Simulation summary

Crystal	Symmetry	Functional	Result
hexagonal TaTlS2	#194	r2SCAN+rVV10	density 9.03 g/cm^3; energy relative to the most stable decomposition products 13 meV/atom; cohesion energy 5.23 eV/atom; N(EF) 0.44 per eV per atom
orthorhombic NbTiSbO6	#33	r2SCAN meta-GGA	density 5.13 g/cm^3; energy relative to the most stable decomposition products 58 meV/atom; cohesion energy 5.98 eV/atom
Sc3VC4	Immm	r2SCAN meta-GGA	density 4.16 g/cm^3
CoGa2	P4/mmm	DFT-LDA	density 8.19 g/cm^3; energy relative to the most stable decomposition products 48 meV/atom; N(EF) 0.40 per eV per atom